DFT results

When P63/mmc Zr(10-11) on Pnma Ca3SiO(110) is calculated with r²SCAN+rVV10 with HSE06 band edges (remark: this method failed a lab check: a barrier's change between two metals on one substrate), the n-type Schottky barrier is 0.897 eV and the p-type Schottky barrier is -0.344 eV.

When P6_3/mmc Ta2GaC(0001) on an I-42d MgGeAs2(110) substrate is calculated with r²SCAN+rVV10 with HSE06 band edges (remark: this method failed a lab check: a barrier's change between two metals on one substrate), the n-type Schottky barrier is 0.60 eV and the p-type Schottky barrier is 0.91 eV.

When Pm-3m ScPt(110) on Pna21 ZnGeN2(010) is calculated with r²SCAN+rVV10 with HSE06 band edges (remark: this method failed a lab check: a barrier's change between two metals on one substrate), the n-type Schottky barrier is 1.43 eV and the p-type Schottky barrier is 1.83 eV.

We ran r²SCAN+rVV10 with HSE06 band edges on Pnma PdGe(011) on a P3_121 GeO2(10-10) substrate (remark: this method failed a lab check: a barrier's change between two metals on one substrate) and found that its n-type Schottky barrier is 2.25 eV and its p-type Schottky barrier is 3.18 eV.

When Co(0001)/β-silicon nitride-structured Si3N4(0001) is calculated with r²SCAN+rVV10 with HSE06 band edges, the n-type Schottky barrier is 3.93 eV.

We ran r²SCAN+rVV10 with HSE06 band edges on TiAl(101)/β-silicon nitride-structured Si3N4(0001) and found that its n-type Schottky barrier is 3.57 eV.

When amorphous TaYO4 on a 4H-SiC substrate is calculated with r²SCAN with hybrid band edges (remark: a learned potential made the glass; this method failed a lab check: barrier for electrons), the conduction band offset ΔE_c (positive if lower in 4H-SiC) is 0.308 eV.

We ran r²SCAN with HSE06 band edges on a HfN/6H-SiC(000-1) stack (remark: this method failed its lab check) and found that its n-type Schottky barrier is 0.90 eV and its p-type Schottky barrier is 2.01 eV.

When Pm-3m MgAg(110) on an Amm2 BaTiO3(010) substrate is calculated with r²SCAN+rVV10 with HSE06 band edges (remark: this method failed a lab check: a barrier's change between two metals on one substrate), the n-type Schottky barrier is 0.12 eV and the p-type Schottky barrier is 3.39 eV.

We ran r²SCAN with HSE06 band edges on a V3Ge/SiGe(100) stack and found that its n-type Schottky barrier is 0.62 eV and its p-type Schottky barrier is 0.42 eV.

We ran r²SCAN+rVV10 with HSE06 band edges on CuPd(110)/Hf-ended SrHfO3(010) and found that its n-type Schottky barrier is 2.90 eV.

We ran r²SCAN with HSE06 band edges on LaPt2 on ZnO(000-1) (remark: this method failed its lab check) and found that its n-type Schottky barrier is -0.02 eV and its p-type Schottky barrier is 2.52 eV.